Crystal  Symmetry  Case  Functional  Remark  Result
magnesium zinc phosphide (MgZn<sub>2</sub>P<sub>2</sub>)  P-3m1  -  r2SCAN+SOC  The undoped crystal's own electrons and holes change the coefficient by 10 μV/K or more up to 10¹⁸ per cm³ at 900 K, and the second set's often at heavier doping and lower temperature too. Those values hang on the gap, and on giving electrons and holes the same relaxation time. r2SCAN usually makes a gap too narrow. HSE06 gives these bands a gap of 1.22 eV  undoped conductivity over relaxation time (600 K) 0.0017 ×10¹⁸ per Ω m s; undoped conductivity over relaxation time (900 K) 0.062 ×10¹⁸ per Ω m s
MgHg3SeTe3  R3m  (11-20) surface, 9.1 Å film  HSE06  -  surface ionization energy 5.67 eV